Q: What does r²SCAN with HSE06 band edges give for a Znᵢ center in Y₂ZnO₄ (space group C2/m, #12) (growth conditions most conducive to defect formation) (remark: further charges may be stable)?
A: The E_f(q = +2, E_F = E_VBM) is -3.73 eV, the E_f(q = +1, E_F = E_VBM) is -1.08 eV and the E_f(q = 0, E_F = E_VBM) is 1.33 eV.

Q: What does r2SCAN meta-GGA give for HfTa₂Fe₃ (space group P4/mmm, #123)?
A: The DOS at the Fermi level is 0.56 per eV per atom.

Q: What does r2SCAN meta-GGA give for Ca2Au3Sb (space group Pmm2)?
A: The shortest Au–Au bond length is 2.73 Å, the nearest-neighbour bond length d(Au–Sb) is 2.73 Å and the nearest-neighbour bond length d(Ca–Au) is 3.14 Å.

Task: estimate the r2SCAN meta-GGA result for VWMo (space group I4mm) (remark: metallic, and in good metals electrons carry most of the heat).
Answer: Wiedemann–Franz electronic thermal conductivity at room temperature 180 W/(m·K), ratio of bulk modulus to shear modulus 2.31, v_l 5.82 km s⁻¹, transverse elastic wave velocity v_t 3.05 km s⁻¹, average elastic wave velocity v_m 3.42 km s⁻¹, θ_D 414 K and minimal lattice thermal conductivity (k_min) 1.1 W/(m·K)

Task: estimate the BLYP result for titanium dodecaberyllide (space group I4/mmm, #139).
Answer: volume per atom 8.6 Å³/atom

Q: What does r²SCAN+rVV10 give for AuSn₂Se₄ (space group Cc, #9)?
A: The DOS at E_F with SOC is 0.24 per eV per atom.

Task: estimate the r2SCAN meta-GGA result for V₂Fe₃Rh₃ (space group Pmmm, #47).
Answer: mean Bader charge on vanadium atoms 1.09 e, mean Bader charge on iron atoms 0.18 e and mean Bader charge on rhodium atoms -0.91 e

Q: What does r2SCAN meta-GGA give for Ba₃SrRe₂O₉ (space group P6₃/m, #176)?
A: The Re spin moment magnitude (with SOC) is 0.34 Bohr magnetons.

Q: What does r2SCAN meta-GGA give for Sc₂Ir₁₁AuIn₂ (space group I4/mmm, #139) (same cell size and shape as Sc₂Pt₁₁AuIn₂)?
A: The mean density of states in a window of roughly ±0.4 eV centred on E_F is 0.903 states/eV per atom.

Q: What does r2SCAN meta-GGA give for Y₂AgAl₃ (space group Cm, #8)?
A: The volume per atom is 21.4 Å³/atom.

Q: What does r2SCAN meta-GGA give for VPd5Au2 (space group Pbam)?
A: The net spin moment is 0.25 μB per atom.

Q: What does r2SCAN meta-GGA give for Cu₈Au₄Ge (space group Pmm2, #25)?
A: The nearest-neighbour bond length d(Cu–Ge) is 2.32 Å, the nearest-neighbour bond length d(Cu–Au) is 2.62 Å and the shortest Cu–Cu bond length is 2.62 Å.

Task: estimate the r²SCAN+U result for AgCo₂F₆ (space group P-1, #2) (at T = 300 K).
Answer: percentage ratio of third-order to harmonic forces under classical thermal sampling 25, percentage of the inverse lifetime of heat-carrying phonons due to four-phonon collisions 10 and off-diagonal contribution to lattice thermal conductivity in percent 13

Task: estimate the r2SCAN meta-GGA result for the 121Sb Mössbauer parameters of BaPt₂SbAs (space group P2₁/m, #11).
Answer: Sb isomer shift relative to InSb 0.87 mm/s, quadrupole coupling eQV_zz at the Sb site -2.90 mm/s, electric field gradient V_zz at Sb 6.61 ×10²¹ V/m² and EFG asymmetry (Sb) 0.05

Q: What does HSE06 hybrid DFT give for γ-orthorhombic elemental boron?
A: The calculated band gap E_g is 2.21 eV.
Experiment gives B (Pnnm) a band gap of 2.1 eV (γ (orthorhombic)).

Task: estimate the HSE06 hybrid DFT result for K₃Mn₂I₂Cl₅ (space group I4/mmm, #139).
Answer: largest absolute integrated magnetization in any Mn atomic sphere 4.46 Bohr magnetons

Q: What does r2SCAN meta-GGA give for La₆CoRh₂Au (space group R3, #146)?
A: The bare intraband plasma frequency ħω_p is 2.08 eV, the minimum Drude plasma frequency over polarization directions is 1.97 eV, the lowest plasmon energy is 10.74 eV, the LSPR quality factor −ε′/ε″ (λ = 633 nm) is 0.08, the α_s (opaque sample) is 43 % and the visible light transmittance of a 10 nm film is 26 %.

Q: What does r²SCAN + SOC give for MgZn₂BeO₄ (space group I-42m, #121)?
A: The valence-band spin splitting Δ_v is 0.00 meV and the conduction-band spin splitting is 0.00 meV.

Task: estimate the r2SCAN meta-GGA result for CuAl₂AsSe₂ (space group I-4m2, #119) (at T = 300 K).
Answer: frequency at 50% cumulative lattice thermal conductivity 42 1/cm and frequency at 90% cumulative lattice thermal conductivity 111 1/cm

Q: What does DFT-LDA give for Cs₄TlCl₅ (space group I4, #79)?
A: The calculated smallest valence-to-conduction band gap at the same k-point is 4.077 eV.

Task: estimate the r²SCAN+rVV10 result for C₃₄H₂₀CaO₈ (space group P-1, #2).
Answer: splitting of the top two valence bands 0.39 eV

Q: What does r2SCAN meta-GGA give for Sr₂ScRh₄Sn₃ (space group P-4m2, #115)?
A: The Sc 3d orbital occupancy per atom is 1.7, the occupied Sc 3d band center relative to the Fermi level is -2.20 eV, the Rh 4d orbital occupancy per atom is 8.6, the occupied Rh 4d band center relative to the Fermi level is -2.35 eV, the Sn 5s orbital occupancy per atom is 1.5 and the occupied Sn 5s band center relative to the Fermi level is -7.91 eV.

Task: estimate the r²SCAN+rVV10 result for the Si₂N₂O(010) (sinoite structure)/Ni(001) interface.
Answer: interface spacing 1.60 Å

Q: What does r2SCAN meta-GGA give for La₆Ag₂C (space group P2₁/c, #14)?
A: The plasma frequency ω_p is 1.87 eV, the Fermi-surface rms average of v_F is 2.11 ×10⁵ m/s, the bulk resistivity × electron mean free path is 32.1 ×10⁻¹⁶ Ω m², the smallest principal plasma frequency is 1.67 eV, the Drude plasma energy (maximum over directions) is 1.96 eV and the figure of merit ρλ along the optimal transport axis is 29.1 ×10⁻¹⁶ Ω m².